First-principles data

| formula | symmetry | functional | remark | result |
|---|---|---|---|---|
| Lu3Sc2Ga3O12 garnet | - | DFT-r2SCAN | - | unit-cell volume (160 atoms) 1893 Å³; volume per atom 11.83 Å³ |
| SnSi2Ge3 | Cm | PET-MAD-S 1.6 (machine-learned potential) | - | unit-cell volume 284.8 Å³; number of atoms in the cell 12 |
| Zn4SnSiO8 | F-43m | PBE+D3 | - | unit-cell volume (56 atoms) 617.1 Å³ |
| alpha-Cd3As2 | I4_1/acd | rev-vdW-DF2 | - | unit-cell volume (160 atoms) 4181 Å³; volume per atom 26.13 Å³ |
| monoclinic Ga2S3 | Cc | HSEsol | - | unit-cell volume (Z = 4) 426.2 Å³ |
| Sc6Li2CdGa3 | Immm | PET-OMAD-S (machine-learned potential) | - | unit-cell volume 453.7 Å³; number of formula units Z 2; volume per atom 18.90 Å³ |
| LaIr2Zn2 | P4/mmm | DFT-r2SCAN | - | unit-cell volume (Z = 1) 94.55 Å³ |
| RhInBr6 | C2 | r2SCAN+D3(BJ) | - | unit-cell volume 460.0 Å³; number of formula units Z 2 |
| Mn2Fe2Co | I4/mmm | DFT-r2SCAN | - | unit-cell volume 123.8 Å³; number of formula units Z 2 |
| BaRuPtO6 | P-31c | MACE-MPA-0 (machine-learned potential) | - | unit-cell volume (Z = 2) 286.5 Å³ |
| PaCl4F | Cc | r2SCAN+rVV10 | - | unit-cell volume (24 atoms) 683.5 Å³ |
| Al3GaSb4 | P-43m | DFT-PBE | - | unit-cell volume 241.6 Å³; number of atoms in the cell 8; volume per atom 30.20 Å³ |
| CaBiO2At | I4mm | DFT-r2SCAN | - | unit-cell volume 223.0 Å³; number of formula units Z 2; volume per atom 22.30 Å³ |
| ScZr2Po4Te2 | P2/m | r2SCAN+rVV10 | - | unit-cell volume (18 atoms) 579.2 Å³ |
| LaTi2Mn3 | P4/mmm | DFT-r2SCAN | doubtful | unit-cell volume 113.4 Å³; number of atoms in the cell 6 |
| ScCoSi2 | Cmcm | DFT-r2SCAN | - | unit-cell volume (Z = 4) 219.4 Å³ |
| Al2PAs | R3m | DFT-PBEsol | - | unit-cell volume (hexagonal axes) 259.9 Å³; number of formula units Z 3 |
| YCu2Ga3 | P6/mmm | PET-MAD-S 1.6 (machine-learned potential) | - | unit-cell volume (Z = 1) 96.83 Å³ |
| Ba2CaF6 | Immm | SevenNet-0 (machine-learned potential) | - | unit-cell volume 330.9 Å³; number of formula units Z 2 |
| MgCuAgI4 | Ama2 | DFT-HSE06 | - | unit-cell volume (28 atoms) 1021 Å³ |
| TaReO2(PO4)2 | P-1 | DFT-r2SCAN | - | unit-cell volume (14 atoms) 173.5 Å³ |
| CaCoC | P4/nmm | DFT-r2SCAN | - | unit-cell volume (6 atoms) 92.60 Å³ |
| MnPdSi | P-62m | DFT-r2SCAN | - | unit-cell volume 128.6 Å³; number of atoms in the cell 9 |
| SnO | Pnma | optB86b-vdW | - | unit-cell volume 151.9 Å³; number of atoms in the cell 8 |
| TlBiSe2 | R3m | DFT-r2SCAN | - | unit-cell volume (hexagonal axes, 12 atoms) 366.0 Å³; volume per atom 30.50 Å³ |
| InHf5S8 | C2/m | DFT-r2SCAN | - | unit-cell volume (28 atoms) 598.9 Å³ |
| Sm5Nb2O12 | C2/m | DFT-r2SCAN | - | unit-cell volume (Z = 2) 543.0 Å³ |
| PbHfO3 | P4mm | DFT-PBE | - | unit-cell volume (Z = 1) 73.20 Å³; volume per atom 14.64 Å³ |
| Hf3N4 | I-43d | PW91 | - | unit-cell volume (28 atoms) 436.0 Å³ |
| Na2Mg(CO3)2 | R-3 | rev-vdW-DF2 | - | unit-cell volume (hexagonal axes, Z = 3) 347.5 Å³ |
| Ta4B3 | R3m | PET-OMAD-S (machine-learned potential) | - | unit-cell volume (hexagonal axes, 21 atoms) 274.5 Å³; volume per atom 13.07 Å³ |
| Al6N2P2SbAs | P1 | MACE-MPA-0 (machine-learned potential) | - | unit-cell volume (12 atoms) 216.9 Å³ |